Simulation summary

Calculations on tetragonal Ti$_5$VCo$_4$ in P4/mmm with DFT (r2SCAN) yield a conventional cell volume of 137.1 Å³ and a number of atoms in the cell of 10.